Simulation summary

| Formula | Space group | Theory | Birefringence | n |
|---|---|---|---|---|
| cubic perovskite barium zirconate | - | B3LYP, of the electrons alone, at long wavelengths | 0.000 | 2.052 |
| WO2(SeO3) | #14 | r²SCAN, of the electrons alone, at long wavelengths | 0.256 | 2.080 |
| HfVO4 | #12 | HSE06, on the structure from r²SCAN+U, of the electrons alone, at long wavelengths | 0.100 | 2.044 |
| ScInTe3 | #160 | r²SCAN, of the electrons alone, at long wavelengths | 0.001 | 3.118 |